Simulation summary

LuCo$_2$Si$_2$ (I4/mmm, tetragonal) by GGA-PBEsol => electrical resistivity due to phonon scattering at 300 K along the least resistive direction, with spin-orbit interaction 9.69 μΩ cm, resistivity anisotropy ρ$_{max}$/ρ$_{min}$ with SOC 1.81, phonon-limited resistivity at 77 K from the Ziman formula, including spin-orbit coupling 1.70 μΩ cm, temperature coefficient of resistivity (TCR) due to electron-phonon scattering at 300 K, including spin-orbit interaction 0.394 % per K, Drude momentum relaxation time at T = 300 K including spin–orbit interaction 21.9 fs, PBEsol plasma energy including spin-orbit coupling 4.03 eV